When trigonal BaTeO$_{2}$F$_{2}$ in P3$_{1}$21, No. 152 is calculated with PBE, the net magnetisation is 0.00 μB per formula unit.
We ran r2SCAN+rVV10 on monoclinic Cu$_{2}$ZnSnTe$_{2}$Se$_{2}$ in C2, No. 5 and found that its net magnetisation is 0.00 μB per formula unit.
We ran BEEF-vdW on monoclinic magnesium aluminum iron sulfide (Mg$_{2}$Al$_{2}$FeS$_{6}$) in C2/m, No. 12 (remark: doubtful: the cell isn't fully relaxed; another spin order may be lower) and found that its net magnetisation is 4.00 μB per formula unit.
When CsRuBr3 (cesium ruthenium bromide) in P63/mmc, hexagonal is calculated with r2SCAN, the net magnetisation is 0.00 μB per formula unit.
When rhombohedral intermetallic CoPd$_{12}$Cu$_{6}$ in R$\bar{3}$, No. 148 is calculated with r2SCAN, the net magnetisation is 0.00 μB per formula unit.
We ran r2SCAN+U on Sr4CuFe3O12 in P4/mmm and found that its net magnetisation is 10.67 μB per formula unit.
We ran HSE06+D3 on CaZn2As2 in P-3m1 and found that its net magnetisation is 0.00 μB per formula unit.
When triclinic W$_{7}$Sb(P$_{2}$O$_{7}$)$_{8}$ in P$\bar{1}$, No. 2 is calculated with r2SCAN+U (remark: the magnetic order is undecided), the net magnetisation is 9.00 μB per formula unit.
When CsRbPb2 in I41/acd is calculated with r2SCAN+rVV10, the net magnetisation is 0.00 μB per formula unit.
We ran r2SCAN on hexagonal CaFeOS in P6$_{3}$mc, No. 186 and found that its net magnetisation is 0.00 μB per formula unit.
When YNiPt2 in R-3m is calculated with r2SCAN, the net magnetisation is 0.58 μB per formula unit.
We ran r2SCAN on triclinic MnAl$_{30}$SiO$_{48}$ in P1, No. 1 (remark: the magnetic order is undecided) and found that its net magnetisation is 5.00 μB per formula unit.